First-principles data

BaBiO2I (Cmcm) by r2SCANh => magnetic moment 0.00 μB/formula unit
Th3MgBi5 (P63/mcm) by r2SCAN+rVV10 => magnetic moment 0.33 μB/formula unit
Ba3Y2O6 (Cmce) by r2SCAN+rVV10 => magnetic moment 0.00 μB/formula unit
UCo2Ge2 (I4/mmm) by PBEsol => magnetic moment 2.68 μB/formula unit
Fe3Co2Pt (P2/m) by PBE (remark: another spin order may be lower) => magnetic moment 12.34 μB/formula unit
ScIrSi (Pnma) by r2SCAN => magnetic moment 0.00 μB/formula unit
(NO2)7Pd(NO)(PF6)8 (Cm) by HSE06+D3 => magnetic moment 0.00 μB/formula unit
Ra2P2S6 (P31m) by r2SCAN+rVV10 => magnetic moment 0.00 μB/formula unit
sodium triborate (C2) by HSE06 => magnetic moment 0.00 μB/formula unit
VSn3O8 (Immm) by LAK (remark: another spin order may be lower) => magnetic moment 1.00 μB/formula unit
CoPd2Se2 (Ibam) by r2SCAN => magnetic moment 0.00 μB/formula unit
Ni2As (Cmc21) by r2SCAN => magnetic moment 0.00 μB/formula unit
PdGeS (P213) by r2SCAN+rVV10 => magnetic moment 0.00 μB/formula unit
AlTiSiO5 (Pnma) by r2SCAN+U => magnetic moment 0.00 μB/formula unit
BaAg35 (P-6m2) by r2SCAN => magnetic moment 0.00 μB/formula unit
Cs2Li2US4 (C2/m) by r2SCAN+rVV10 => magnetic moment 2.00 μB/formula unit
Mn13Fe2 (P-1) by r2SCAN => magnetic moment 0.00 μB/formula unit
CaAsS3 (P21/c) by r2SCAN+rVV10 => magnetic moment 0.00 μB/formula unit
K2MgCrF6 (I4/mmm) by HSE06 => magnetic moment 4.0 μB/formula unit
SrY3Si4 (Cmcm) by r2SCAN+rVV10 => magnetic moment 0.00 μB/formula unit
Pd2InBi2 (P4/mmm) by r2SCAN => magnetic moment 0.00 μB/formula unit
V3CrB4 (Amm2) by r2SCAN => magnetic moment 0.00 μB/formula unit
CuAlGeS4 (I-4) by r2SCAN => magnetic moment 0.00 μB/formula unit
CrNi2Ir (P42/mmc) by r2SCAN => magnetic moment 1.41 μB/formula unit
TiGe2O6 (P42/mnm) by HSE06 => magnetic moment 0.00 μB/formula unit
KZr2AsTe2 (P63/mmc) by r2SCAN => magnetic moment 0.00 μB/formula unit
Mn2FeCo (P4mm) by r2SCAN => magnetic moment 0.00 μB/formula unit
TlAlI4 (P21/m) by r2SCAN+rVV10 => magnetic moment 0.00 μB/formula unit
CrPd2Pt8 (C2/m) by r2SCAN => magnetic moment 0.00 μB/formula unit
Co2CuGe3 (P212121) by r2SCAN => magnetic moment 0.85 μB/formula unit
CaRuO2Te (P4/mmm) by PBEsol (remark: doubtful) => magnetic moment 0.01 μB/formula unit
Ti2MoSn (Cmcm) by r2SCAN => magnetic moment 0.00 μB/formula unit